First-principles data

| Compound | Space group | Case | Functional | Remark | Result |
|---|---|---|---|---|---|
| ilmenite-type MgSnO3 | - | conduction-band electrons | r2SCAN + spin-orbit coupling | - | thermopower S with 1e+18 carriers/cm³ at 300 K -348 uV/K; thermopower S with 1e+19 carriers/cm³ at 300 K -164 uV/K; thermopower S with 1e+20 carriers/cm³ at 300 K -46 uV/K |
| LaInOSe2 | P4/nmm | conduction-band electrons | r2SCAN + spin-orbit coupling | The undoped crystal's own electrons and holes change the coefficient by 10 μV/K or more up to 10¹⁸ per cm³ at 900 K, and the second set's often at heavier doping and lower temperature too. Those values hang on the gap, and on giving electrons and holes the same relaxation time. r2SCAN usually makes a gap too narrow. HSE06 gives these bands a gap of 1.59 eV | thermopower S with 1e+18 carriers/cm³ at 300 K -514 uV/K; thermopower S with 1e+19 carriers/cm³ at 300 K -316 uV/K; thermopower S with 1e+20 carriers/cm³ at 300 K -127 uV/K; thermopower S with 1e+21 carriers/cm³ at 300 K -56 uV/K |
| K2ZnGe2O6 | C2221 | hole-type charge carriers | r2SCAN + spin-orbit coupling | - | thermopower S with 1e+18 carriers/cm³ at 300 K 656 uV/K; thermopower S with 1e+19 carriers/cm³ at 300 K 458 uV/K; thermopower S with 1e+20 carriers/cm³ at 300 K 266 uV/K; thermopower S with 1e+21 carriers/cm³ at 300 K 104 uV/K |
| SbAsSe3 | P21/m | hole-type charge carriers | HSE06 + spin-orbit coupling | - | thermopower S with 1e+18 carriers/cm³ at 300 K 587 uV/K; thermopower S with 1e+19 carriers/cm³ at 300 K 389 uV/K; thermopower S with 1e+20 carriers/cm³ at 300 K 199 uV/K; thermopower S with 1e+21 carriers/cm³ at 300 K 51 uV/K |
| CuAlSnS4 | Imma | hole-type charge carriers | r2SCAN + spin-orbit coupling | The undoped crystal's own electrons and holes change the coefficient by 10 μV/K or more up to 10¹⁸ per cm³ at 600 K and up to 10¹⁹ at 900 K, and the second set's often at heavier doping and lower temperature too. Those values, of which some even have their sign reversed, hang on the gap, and on giving electrons and holes the same relaxation time. r2SCAN usually makes a gap too narrow. HSE06 gives these bands a gap of 1.46 eV | thermopower S with 1e+18 carriers/cm³ at 300 K 700 uV/K; thermopower S with 1e+19 carriers/cm³ at 300 K 501 uV/K; thermopower S with 1e+20 carriers/cm³ at 300 K 304 uV/K; thermopower S with 1e+21 carriers/cm³ at 300 K 117 uV/K |
| PN2H | P212121 | conduction-band electrons | r2SCAN + spin-orbit coupling | - | thermopower S with 1e+18 carriers/cm³ at 300 K -540 uV/K; thermopower S with 1e+19 carriers/cm³ at 300 K -347 uV/K; thermopower S with 1e+20 carriers/cm³ at 300 K -186 uV/K; thermopower S with 1e+21 carriers/cm³ at 300 K -56 uV/K |
| PdSeO4 | C2/c | conduction-band electrons | HSE06 + spin-orbit coupling | - | thermopower S with 1e+18 carriers/cm³ at 300 K -747 uV/K; thermopower S with 1e+19 carriers/cm³ at 300 K -549 uV/K; thermopower S with 1e+20 carriers/cm³ at 300 K -353 uV/K; thermopower S with 1e+21 carriers/cm³ at 300 K -168 uV/K |
| BaSnGeO5 | C2/c | holes | HSE06 + spin-orbit coupling | - | thermopower S with 1e+18 carriers/cm³ at 300 K 703 uV/K; thermopower S with 1e+19 carriers/cm³ at 300 K 505 uV/K; thermopower S with 1e+20 carriers/cm³ at 300 K 307 uV/K; thermopower S with 1e+21 carriers/cm³ at 300 K 113 uV/K |
| ZrPdSi | Pnma | hole-type charge carriers | HSE06 + spin-orbit coupling | - | thermopower S with 1e+18 carriers/cm³ at 300 K -9 uV/K; thermopower S with 1e+19 carriers/cm³ at 300 K -7 uV/K; thermopower S with 1e+20 carriers/cm³ at 300 K 8 uV/K; thermopower S with 1e+21 carriers/cm³ at 300 K 45 uV/K |
| perovskite BaZrS3 | - | hole-type charge carriers | r2SCAN + spin-orbit coupling | The undoped crystal's own electrons and holes change the coefficient by 10 μV/K or more up to 10¹⁸ per cm³ at 900 K, and the second set's often at heavier doping and lower temperature too. Those values hang on the gap, and on giving electrons and holes the same relaxation time. r2SCAN usually makes a gap too narrow. HSE06 gives these bands a gap of 1.75 eV | thermopower S with 1e+18 carriers/cm³ at 300 K 639 uV/K; thermopower S with 1e+19 carriers/cm³ at 300 K 445 uV/K; thermopower S with 1e+20 carriers/cm³ at 300 K 271 uV/K; thermopower S with 1e+21 carriers/cm³ at 300 K 119 uV/K |
| Ba2CuO2Cl | R-3m | hole-type charge carriers | r2SCAN + spin-orbit coupling | The holes are so heavy that they may hop rather than move in bands, which the calculation assumes | thermopower S with 1e+18 carriers/cm³ at 300 K 835 uV/K; thermopower S with 1e+19 carriers/cm³ at 300 K 636 uV/K; thermopower S with 1e+20 carriers/cm³ at 300 K 438 uV/K; thermopower S with 1e+21 carriers/cm³ at 300 K 238 uV/K |
| B4C | Cm | holes | HSE06 + spin-orbit coupling | - | thermopower S with 1e+18 carriers/cm³ at 300 K 433 uV/K; thermopower S with 1e+19 carriers/cm³ at 300 K 240 uV/K; thermopower S with 1e+20 carriers/cm³ at 300 K 84 uV/K; thermopower S with 1e+21 carriers/cm³ at 300 K 58 uV/K |
| YAg2SbS4 | P2/m | holes | r2SCAN + spin-orbit coupling | The undoped crystal's own electrons and holes change the coefficient by 10 μV/K or more up to 10¹⁸ per cm³ at 600 K and up to 10¹⁹ at 900 K, and the second set's often at heavier doping and lower temperature too. Those values hang on the gap, and on giving electrons and holes the same relaxation time. r2SCAN usually makes a gap too narrow. HSE06 gives these bands a gap of 0.79 eV | thermopower S with 1e+18 carriers/cm³ at 300 K 379 uV/K; thermopower S with 1e+19 carriers/cm³ at 300 K 198 uV/K; thermopower S with 1e+20 carriers/cm³ at 300 K 115 uV/K; thermopower S with 1e+21 carriers/cm³ at 300 K 46 uV/K |
| Cd2OS | Cm | hole-type charge carriers | HSE06 + spin-orbit coupling | - | thermopower S with 1e+18 carriers/cm³ at 300 K 610 uV/K; thermopower S with 1e+19 carriers/cm³ at 300 K 412 uV/K; thermopower S with 1e+20 carriers/cm³ at 300 K 220 uV/K; thermopower S with 1e+21 carriers/cm³ at 300 K 57 uV/K |
| ordered Cd0.8Zn0.2O | R3m | hole-type charge carriers | r2SCAN + spin-orbit coupling | The undoped crystal's own electrons and holes change the coefficient by 10 μV/K or more up to 10¹⁹ per cm³ at 300 K, up to 10²⁰ at 600 K and up to 10²⁰ at 900 K, and the second set's often at heavier doping and lower temperature too. Those values, of which some even have their sign reversed, hang on the gap, and on giving electrons and holes the same relaxation time. r2SCAN usually makes a gap too narrow | thermopower S with 1e+18 carriers/cm³ at 300 K -146 uV/K; thermopower S with 1e+19 carriers/cm³ at 300 K 326 uV/K; thermopower S with 1e+20 carriers/cm³ at 300 K 246 uV/K; thermopower S with 1e+21 carriers/cm³ at 300 K 95 uV/K |
| Sr(SCN)2 | C2/c | electrons | r2SCAN + spin-orbit coupling | - | thermopower S with 1e+18 carriers/cm³ at 300 K -716 uV/K; thermopower S with 1e+19 carriers/cm³ at 300 K -518 uV/K; thermopower S with 1e+20 carriers/cm³ at 300 K -320 uV/K; thermopower S with 1e+21 carriers/cm³ at 300 K -127 uV/K |